CaLaAgSeTe2 [Cmcm], on the lattice of SrLaAgSeTe2; HSE06; mean nearest-neighbour distance 2.887 Å; average nearest-neighbor distance at the 9-coordinate Ca site 3.487 Å
RbCuAlF6 [Pnma]; r2SCAN+U; NN Al–F separation 1.79 Å; NN Cu–F separation 1.89 Å; NN Rb–F separation 2.94 Å
TlS3Br [P-1]; r2SCAN+rVV10; effective mass of electrons in the layer plane 2.0 m0; electron DOS effective mass 4.9 m0; N_c at 300 K 2.7e+20 per cm³; energy separation to the next conduction band 0.04 eV; effective mass (holes) 0.79 m0; effective mass of holes within the layers 0.53 m0
Sc6CoGa5 [Cmmm]; r2SCAN; Ga 4p PDOS per atom integrated over occupied states 2.5; normalized first moment of the occupied Ga 4p projected density of states about E_F -2.53 eV
YCo2Al3 [Cmcm]; r2SCAN; NN Co–Al separation 2.35 Å; NN Y–Al separation 3.01 Å
HfNi2B2 [C2/c]; r2SCAN; second-highest principal plasma energy divided by the highest 0.76; flat-surface solar absorptance 42 %; visible light transmittance of a film 10 nm thick 25 %; plasmonic quality factor −ε_1/ε_2 at 633 nm 0.15; optical reflectivity at a wavelength of 633 nm 57 %; variation of reflectance R with polarisation at 633 nm 10 points
Ag5Al3 [Fmm2]; r2SCAN; NN Ag–Al separation 2.72 Å; NN Ag–Ag separation 2.78 Å
PbAs2Te4 [P21/m]; r2SCAN+rVV10; mass density 6.55 g/cm3; energy above the lowest-energy combination of other phases 35 meV atom⁻¹; atomization energy per atom 2.86 eV per atom
SrV2F12 [P-4m2], free carriers (electrons); HSE06 + SOC (remark: The electrons are so heavy that they may hop rather than move in bands, which the calculation assumes); S at carrier concentration 1e+18 cm⁻³ and T = 900 K -864 μV K⁻¹; S at carrier concentration 1e+19 cm⁻³ and T = 900 K -665 μV K⁻¹; S at carrier concentration 1e+20 cm⁻³ and T = 900 K -467 μV K⁻¹; S at carrier concentration 1e+21 cm⁻³ and T = 900 K -269 μV K⁻¹
Rh3Ga2S2 [R-3m]; r2SCAN; single-crystal elastic constant C11 227 GPa; single-crystal elastic constant C12 81.9 GPa; single-crystal elastic constant C13 78.5 GPa; single-crystal elastic constant C33 188 GPa; single-crystal elastic constant C44 58.3 GPa; single-crystal elastic constant C14 -18.5 GPa
spinel MgIn2O4 [Fd-3m]; r2SCAN; cell volume per atom 12.8 Å³/atom
Ba2LaSbO6 [C2/m], neutral Ba monovacancy, Ba-rich; r2SCAN; ΔE_f without atomic relaxation 10.34 eV; change in net magnetic moment 2 μ_B